Calculations on rhombohedral AlIn3Zn4P4Te4 [R3m] (carriers: both) with DFT-HSE06 yield a smallest principal electron effective mass (HSE06) of 0.12 m_e, a HSE06 electron effective mass along the heaviest direction of 0.16 m_e, an electron density-of-states effective mass (HSE06) of 0.12 m_e, an assured DOS mass m_d* for electrons from HSE06 of 0.12 m_e, a HSE06 conduction-band complexity factor of 0.9 and an assured electron complexity factor (HSE06) of 0.9.